Computed values

Compound  Method  Shear modulus [GPa]  Elastic modulus [GPa]  measured
delta-Cr  r²SCAN  125  325  Cr (Im-3m): shear modulus = 115.4 GPa, Young's modulus = 280 GPa (293 K)